First-principles data

CaYCuTe3 in P21/m was studied in HSE06, where its calculated minimum direct band gap equals 1.08 eV, its calculated band gap with SOC equals 0.90 eV and its calculated smallest same-k valence-to-conduction gap with SOC equals 0.91 eV.
Cs2AgSbCl6 double perovskite in Fm-3m was studied in r²SCAN+rVV10 shifted to the HSE06 gap, where its long-wavelength limit of the optical refractive index n_∞ equals 2.07, its high-frequency relative permittivity equals 4.28, its refractive index n (λ = 589 nm) equals 2.22, its direct-transition absorption onset at α = 1 × 10⁴ cm⁻¹ equals 3.26 eV, its calculated absorption threshold measured from the band-gap energy equals 1.11 eV and its direct-transition absorption onset at α = 10 × 10⁴ cm⁻¹ equals 3.26 eV.
Within r2SCAN, monoclinic CuNb in P2/m, monoclinic is found to have a N(E) within ~0.4 eV of E_F of 0.803 states/eV per atom and a highest Γ-point phonon frequency of the simulation cell of 278.9 cm-1.
Within LDA, hexagonal MoP is found to have a ΔE_f of -0.8 eV atom⁻¹.
tetragonal GaTiY2N in P4/mmm, tetragonal was studied in r2SCAN, where its Im ε_inter at ħω = 3 eV equals 13 and its Im ε_inter at ħω = 5 eV equals 6.2.
MgZnSi2As4 in I-4 was studied in PBEsol, where its lowest zone-center optical phonon frequency (negative if imaginary) equals 67.48 cm-1.
Within r²SCAN+U+rVV10, trigonal PdMn2O6 in P-31m, trigonal is found to have an electron effective mass in the ab plane of 1.2 m_0 and a conduction-band effective mass along c of 3.5 m_0.
Within PET-OMat-S (machine-learned potential), BaMnGe in P4/nmm is found to have a lowest zone-center optical phonon frequency (negative if imaginary) of 52.27 cm-1.
Within vdW-DF2, InTi4NiSe8 in F-43m (remark: doubtful) is found to have a mean atomic volume of 24 Å³ per atom.
tetragonal Ga2AuCuSe4 in I-42m, tetragonal was studied in r2SCAN, where its Im ε_inter at ħω = 3 eV equals 5.1 and its Im ε_inter at ħω = 5 eV equals 9.5.
monoclinic HfSc2K2Se6 in C2/m, monoclinic was studied in r²SCAN+rVV10, where its calculated minimum direct band gap equals 2.19 eV and its calculated band gap with SOC equals 1.33 eV.
Within r²SCAN+U+rVV10, monoclinic TiCeNa2Cl8 in P2/m, monoclinic is found to have a CBM effective mass of 17.00 m_0.
α-Cu2P2O7 was studied in r2SCAN, where its average spin moment per Cu atom including induced moments equals 1 μB.
Within PBEsol, orthorhombic Na6Cs3SbAs2O12 in I222, orthorhombic (remark: doubtful) is found to have a hole eff. mass (directional harmonic avg.) of 2.128 m_0.
YSc2Ga2 in P4/mbm was studied in r2SCAN, where its Im ε_inter at ħω = 3 eV equals 12 and its Im ε_inter at ħω = 5 eV equals 6.9.
Within r²SCAN+rVV10, monoclinic TaZr2Te6 in C2/m, monoclinic is found to have a reflectivity for light of wavelength 450 nm of 28 %, a reflectivity for light of wavelength 550 nm of 28 %, a reflectivity for light of wavelength 633 nm of 40 % and a reflectivity for light of wavelength 650 nm of 42 %.